First-principles data

crystal & space group & functional & result \\
\hline
Cd$_{3}$Na$_{2}$Br$_{8}$ & C2/m & r2SCAN+rVV10 & rms displacement along one axis at 0 K (Na) 0.077 Å; rms displacement along one axis at 0 K (Cd) 0.049 Å; rms displacement along one axis at 0 K (Br) 0.054 Å \\
YP$_{5}$ (yttrium pentaphosphide) & P2$_{1}$/m & r²SCAN & rms displacement along one axis at 0 K (Y) 0.039 Å; rms displacement along one axis at 0 K (P) 0.049 Å \\
Na4Ga3Si3O12Cl & P-43n & r²SCAN & rms displacement along one axis at 0 K (Na) 0.068 Å; rms displacement along one axis at 0 K (Ga) 0.040 Å; rms displacement along one axis at 0 K (Si) 0.043 Å; rms displacement along one axis at 0 K (O) 0.060 Å; rms displacement along one axis at 0 K (Cl) 0.067 Å \\
Ta$_{2}$Ni$_{2}$Mg$_{2}$O$_{9}$ & P$\bar{3}$c1 & r2SCAN+U & rms displacement along one axis at 0 K (Mg) 0.049 Å; rms displacement along one axis at 0 K (Ni) 0.039 Å; rms displacement along one axis at 0 K (Ta) 0.027 Å; rms displacement along one axis at 0 K (O) 0.052 Å \\
CrGa$_{2}$SbO$_{8}$ & Cmmm & r2SCAN+U & rms displacement along one axis at 0 K (Ga) 0.036 Å; rms displacement along one axis at 0 K (Cr) 0.036 Å; rms displacement along one axis at 0 K (Sb) 0.029 Å; rms displacement along one axis at 0 K (O) 0.052 Å \\
SnSCNF & Pnma & r2SCAN+rVV10 & rms displacement along one axis at 0 K (Sn) 0.047 Å; rms displacement along one axis at 0 K (C) 0.071 Å; rms displacement along one axis at 0 K (N) 0.087 Å; rms displacement along one axis at 0 K (S) 0.069 Å; rms displacement along one axis at 0 K (F) 0.073 Å \\
Ag$_{2}$HgI$_{4}$ (silver tetraiodomercurate(II)) & I$\bar{4}$ & r2SCAN+rVV10 & rms displacement along one axis at 0 K (Ag) 0.061 Å; rms displacement along one axis at 0 K (Hg) 0.050 Å; rms displacement along one axis at 0 K (I) 0.050 Å \\
1T-SnSe2 & P-3m1 & r2SCAN+rVV10 & rms displacement along one axis at 0 K (Sn) 0.040 Å; rms displacement along one axis at 0 K (Se) 0.044 Å \\
Ba$_{2}$NaIO$_{6}$ & Fm$\bar{3}$m & r²SCAN & rms displacement along one axis at 0 K (Na) 0.057 Å; rms displacement along one axis at 0 K (Ba) 0.037 Å; rms displacement along one axis at 0 K (I) 0.029 Å; rms displacement along one axis at 0 K (O) 0.062 Å \\
defect chalcopyrite zinc indium telluride & - & r2SCAN+rVV10 & rms displacement along one axis at 0 K (Zn) 0.051 Å; rms displacement along one axis at 0 K (In) 0.043 Å; rms displacement along one axis at 0 K (Te) 0.042 Å \\
Nb$_{2}$Ti$_{3}$C$_{4}$ & C2/m & r²SCAN & rms displacement along one axis at 0 K (Ti) 0.036 Å; rms displacement along one axis at 0 K (Nb) 0.031 Å; rms displacement along one axis at 0 K (C) 0.050 Å \\
Ni3Sn4 & R-3m & r²SCAN & rms displacement along one axis at 0 K (Ni) 0.043 Å; rms displacement along one axis at 0 K (Sn) 0.037 Å \\
Sc$_{5}$AgS$_{8}$ & F$\bar{4}$3m & r²SCAN & rms displacement along one axis at 0 K (Ag) 0.047 Å; rms displacement along one axis at 0 K (Sc) 0.049 Å; rms displacement along one axis at 0 K (S) 0.052 Å \\
Na3ScCl6 & P21/c & r²SCAN & rms displacement along one axis at 0 K (Na) 0.082 Å; rms displacement along one axis at 0 K (Sc) 0.050 Å; rms displacement along one axis at 0 K (Cl) 0.066 Å \\
Y$_6$MnSn$_2$S$_{14}$ & #143 & r²SCAN & rms displacement along one axis at 0 K (Y) 0.043 Å; rms displacement along one axis at 0 K (Mn) 0.050 Å; rms displacement along one axis at 0 K (Sn) 0.038 Å; rms displacement along one axis at 0 K (S) 0.052 Å \\
AlZnIrTi & F$\bar{4}$3m & r²SCAN & rms displacement along one axis at 0 K (Ti) 0.040 Å; rms displacement along one axis at 0 K (Ir) 0.030 Å; rms displacement along one axis at 0 K (Zn) 0.047 Å; rms displacement along one axis at 0 K (Al) 0.049 Å \\